Ca₂Al₅ (C2/m) by DFT (r2SCAN) → interband ε2 (0.5 eV) 48, interband ε2 (0.75 eV) 46, interband ε2 (1 eV) 31, interband ε2 (1.25 eV) 30, interband ε2 (1.5 eV) 26, interband ε2 (2 eV) 29
Ca₅Pd₄Au (P4/mmm) by DFT (r2SCAN) → interband ε2 (0.5 eV) 26, interband ε2 (0.75 eV) 44, interband ε2 (1 eV) 68, interband ε2 (1.25 eV) 33, interband ε2 (1.5 eV) 14, interband ε2 (2 eV) 6.1
Zr₃TaTe₈ (R3̄m) by r2SCAN+rVV10 → interband ε2 (0.5 eV) 8.7, interband ε2 (0.75 eV) 7.9, interband ε2 (1 eV) 18, interband ε2 (1.25 eV) 18, interband ε2 (1.5 eV) 11, interband ε2 (2 eV) 4.7
LaAu₂Al₂ (P4/nmm) by DFT (r2SCAN) → interband ε2 (0.5 eV) 53, interband ε2 (0.75 eV) 32, interband ε2 (1 eV) 31, interband ε2 (1.25 eV) 24, interband ε2 (1.5 eV) 18, interband ε2 (2 eV) 12
SrGaSi (P-6m2) by DFT (r2SCAN) → interband ε2 (0.5 eV) 0.00, interband ε2 (0.75 eV) 2.2, interband ε2 (1 eV) 22, interband ε2 (1.25 eV) 8.1, interband ε2 (1.5 eV) 4.2, interband ε2 (2 eV) 7.1
Y₃Ni₂In₃ (P6̄2m) by DFT (r2SCAN) → interband ε2 (3 eV) 12, interband ε2 (5 eV) 6.5
BaPd₃Ga₂ (P6/mmm) by DFT (r2SCAN) → interband ε2 (0.5 eV) 32, interband ε2 (0.75 eV) 29, interband ε2 (1 eV) 23, interband ε2 (1.25 eV) 20, interband ε2 (1.5 eV) 28, interband ε2 (2 eV) 12
CaPd₂Si₂ (I4/mmm) by DFT (r2SCAN) → interband ε2 (3 eV) 6.4, interband ε2 (5 eV) 6.4